Computed values

Immm Ti₃B₄ (001)/F4̄3m ScPtSb (110) by r2SCAN+rVV10 -> smallest cross-interface atomic separation 2.58 Å, interfacial dipole energy -0.03 eV
Im3̄m K (111)/R3̄m CdCl₂ (0001) by r2SCAN+rVV10 -> smallest cross-interface atomic separation 3.10 Å, interfacial dipole energy -1.58 eV